DFT results

Q: What does DFT-r2SCAN give for Mg2YIn3 (space group Cmmm)?
A: The unit cell volume (Z = 2) is 282.7 Å³.

Task: estimate the DFT-r2SCAN result for Tl₃SbS₄ (space group I4̄3m).
Answer: unit cell volume (Z = 2) 469.9 Å³

Task: estimate the DFT-PBE result for wurtzite InSb (space group P63mc).
Answer: unit cell volume 146.0 Å³ and number of formula units Z 2

Task: estimate the DFT-HSE06 result for Pb4Ti2Ta2O13 (space group C2221).
Answer: unit cell volume 1140 Å³, number of atoms in the cell 84 and volume per atom 13.57 Å³